DFT results

Crystal; Symmetry; Method; Result
Lu2GeI2; R-3m, no. 166; r2SCAN+rVV10; "unit cell volume (hexagonal axes) 459.3 Å³; number of atoms in the cell 15"
Sb2Te3; R-3c; B1WC; unit cell volume (hexagonal axes, 30 atoms) 1028 Å³